When intermetallic Sr3Pd2Ag9 (space group Immm) is calculated with r2SCAN, the states at the Fermi level per eV per atom of its element (Sr 4d) is 0.49, the states at the Fermi level per eV per atom of its element (Pd 4d) is 0.22 and the states at the Fermi level per eV per atom of its element (Ag 4d) is 0.037.

We ran r2SCAN on Sc2ZrNiCu2Ga3 (space group Amm2) and found that its states at the Fermi level per eV per atom of its element (Sc 3d) is 0.62, its states at the Fermi level per eV per atom of its element (Zr 4d) is 0.92, its states at the Fermi level per eV per atom of its element (Ni 3d) is 0.29, its states at the Fermi level per eV per atom of its element (Cu 3d) is 0.11, its states at the Fermi level per eV per atom of its element (Ga 4s) is 0.015 and its states at the Fermi level per eV per atom of its element (Ga 4p) is 0.27.

When intermetallic ZrMoAl (space group Amm2) is calculated with r2SCAN, the states at the Fermi level per eV per atom of its element (Zr 4d) is 1.19, the states at the Fermi level per eV per atom of its element (Mo 4d) is 0.77 and the states at the Fermi level per eV per atom of its element (Al 3p) is 0.31.

When Ba2GaTeS5 (space group Cmc21) is calculated with r²SCAN+rVV10, the states at the Fermi level per eV per atom of its element (Ba 5d) is 0.017, the states at the Fermi level per eV per atom of its element (Ga 4s) is 0.001, the states at the Fermi level per eV per atom of its element (Ga 4p) is 0.003, the states at the Fermi level per eV per atom of its element (Te 5s) is 0.003, the states at the Fermi level per eV per atom of its element (Te 5p) is 0.25 and the states at the Fermi level per eV per atom of its element (S 3p) is 0.032.

When La2Ge2Si (space group C2/m) is calculated with r2SCAN, the states at the Fermi level per eV per atom of its element (La 5d) is 0.50, the states at the Fermi level per eV per atom of its element (La 4f) is 0.10, the states at the Fermi level per eV per atom of its element (Ge 4s) is 0.051, the states at the Fermi level per eV per atom of its element (Ge 4p) is 0.25 and the states at the Fermi level per eV per atom of its element (Si 3p) is 0.23.

When intermetallic MoRh5Pt6 (space group Immm) is calculated with r2SCAN, the states at the Fermi level per eV per atom of its element (Mo 4d) is 0.61, the states at the Fermi level per eV per atom of its element (Rh 4d) is 1.44 and the states at the Fermi level per eV per atom of its element (Pt 5d) is 0.96.

We ran r2SCAN on intermetallic LiThPt (space group P4/nmm) and found that its states at the Fermi level per eV per atom of its element (Th 6d) is 0.51, its states at the Fermi level per eV per atom of its element (Th 5f) is 0.23 and its states at the Fermi level per eV per atom of its element (Pt 5d) is 0.054.

When intermetallic CrRhPt2 (space group P4/mmm) is calculated with r2SCAN, the states at the Fermi level per eV per atom of its element (Cr 3d) is 1.18, the states at the Fermi level per eV per atom of its element (Rh 4d) is 1.31 and the states at the Fermi level per eV per atom of its element (Pt 5d) is 0.90.